Calculated properties

At the BEEF-vdW level, VCo3 in #194 shows a total magnetic moment of 1.83 μB per formula unit. According to r2SCAN+rVV10, SnF3 in R-3 has a total magnetic moment of 0.00 μB per formula unit.